{"compound": "LaScCu2", "space_group": "R-3m", "method": "r2SCAN", "states at the Fermi level [per eV per atom]": 0.60}
{"compound": "La5YCo3", "space_group": "C2/m", "method": "r2SCAN", "states at the Fermi level [per eV per atom]": 0.72}
{"compound": "RhPd2In6", "space_group": "P-3m1", "method": "r2SCAN", "states at the Fermi level [per eV per atom]": 0.42}
{"compound": "Y2ZnGa", "space_group": "P4/mmm", "method": "r2SCAN", "states at the Fermi level [per eV per atom]": 0.60}
{"compound": "ScCo2Sn2", "space_group": "Pmmn", "method": "r2SCAN", "states at the Fermi level [per eV per atom]": 0.54}
{"compound": "CuAg3Zn4", "space_group": "P4/mmm", "method": "r2SCAN", "states at the Fermi level [per eV per atom]": 0.23}
{"compound": "ScMgPt2", "space_group": "Fm-3m", "method": "r2SCAN", "states at the Fermi level [per eV per atom]": 0.48}
{"compound": "AuNb2Te4", "space_group": "P3m1", "method": "r2SCAN+rVV10", "states at the Fermi level [per eV per atom]": 0.51}